At the r2SCAN+rVV10 level, As2 Zn1 in P-3m1 shows a total magnetic moment per formula unit of 0.00 μB.
At the DFT-r2SCAN level, B1 W2 in I4/mcm shows a net magnetic moment of 0.00 μB per formula unit.
According to DFT-r2SCAN, B8 C4 Nb2 Ti1 V9 in Cmmm has a magnetic moment per formula unit of 0.00 μB.
At the r2SCAN+rVV10 level, Cs1 I6 Nb1 in C2/c shows a net magnetic moment of 0.00 μB/formula unit.